[r2SCAN meta-GGA] trigonal Ba2Rh4InSn (P-3m1, No. 164): PDOS(E_F) of barium 5d orbitals per eV per atom of Ba = 0.11, PDOS(E_F) of rhodium 4d orbitals per eV per atom of Rh = 0.57, PDOS(E_F) of indium 5s orbitals per eV per atom of In = 0.044, PDOS(E_F) of indium 5p orbitals per eV per atom of In = 0.37, PDOS(E_F) of tin 5s orbitals per eV per atom of Sn = 0.027, PDOS(E_F) of tin 5p orbitals per eV per atom of Sn = 0.24
[r2SCAN meta-GGA] tetragonal ZrTiSn (P4/nmm, No. 129): λ_dip (reflectance) = 500 nm, reflectance at the local minimum of the reflection spectrum = 48 %
[r2SCAN+rVV10] rhombohedral Cs4ThNp3Se8 (R-3m, No. 166): density of electronic states at ε_F = 0.34 per eV per atom
[r2SCAN+U] MgNi2IrO6 (R3), at 600 K: κ_lat (a axis) = 5.0 W m-1 K-1, lattice thermal conductivity along the b axis = 5.0 W m-1 K-1, κ_L along c = 5.0 W m-1 K-1
[r2SCAN+rVV10] orthorhombic EuInCl3 (Cmcm, No. 63): average Bader volume per Eu atom = 20.1 Å³, average Bader volume per In atom = 29.6 Å³, average Bader volume per Cl atom = 32.6 Å³
[r2SCAN meta-GGA] Y2MgAu2 (P4/mbm): Drude plasma frequency = 4.18 eV, Fermi-surface rms average of v_F = 4.10 ×10⁵ m/s, ρλ = 13.1 ×10⁻¹⁶ Ω m², minimum plasma energy ħω_p = 4.04 eV, maximum plasma energy ħω_p = 4.44 eV, figure of merit ρλ along the optimal transport axis = 9.73 ×10⁻¹⁶ Ω m²
[r2SCAN meta-GGA] rhombohedral TaNb3(PO4)6 (R3, No. 146): in-plane (ab) hole effective mass = 26 m_e, m_h* (∥ c) = 11 m_e
[r2SCAN meta-GGA] AcAgOSe (P4/nmm), +1.5% biaxial strain in the (110) plane: cell volume per atom = 21.8 A^3/atom